Q: What does linear response in r2SCAN give for Nb4CoSi in P4/mcc?
A: The electron-phonon coupling strength is 0.73.

Task: estimate the linear response in PBEsol result for TiMo4N3 in P21/m, monoclinic.
Answer: electron-phonon coupling strength 0.86

Q: What does linear response in r2SCAN give for Dy4PdGa12 in Im-3m, cubic?
A: The electron-phonon coupling strength is 0.29.

Task: estimate the linear response in r2SCAN result for SmPtGe in Pnma, orthorhombic.
Answer: electron-phonon coupling strength 0.598

Q: What does linear response in r2SCAN give for Cu5AgBe4 in P4/m, tetragonal (spin-orbit: if heavy)?
A: The electron-phonon coupling strength is 0.36.